1. YAl2N3 (P21/m), (100) surface, 11.1 Å film: PBE (remark: doubtful: the gap is so narrow that the bands may be crossed or inverted) calculated direct band gap 0.259 eV
2. K2Zn3SiAs4 (C222): DD-r2SCANH with spin-orbit coupling calculated VBM–CBM gap 1.14 eV
3. IrRhEu (Imma): r2SCAN mass density 13.52 g/cm3, decomposition energy ΔE_d (compound minus competing phases) -3 meV/atom, atomization energy per atom 5.47 eV per atom, electronic density of states at the Fermi level N(E_F) 1.57 per eV per atom
4. MnCuRbF6 (C2/m): r2SCAN+U formation enthalpy -2.58 eV per atom
5. L12 lanthanum tristannide: PBEsol formation enthalpy -0.65 eV per atom [experiment: formation enthalpy -0.657 eV/atom (AuCu3 type)]
6. OsLiO2F2 (I41md): r2SCANh cell volume per atom 10.4 Å³/atom
7. Rh5La (P6/mmm): r2SCAN mass density 10.48 g/cm3, atomization energy per atom 5.52 eV per atom, electronic density of states at the Fermi level N(E_F) 1.15 per eV per atom
8. SnLaTlCl6 (P3): HSE06 calculated min. direct gap 3.91 eV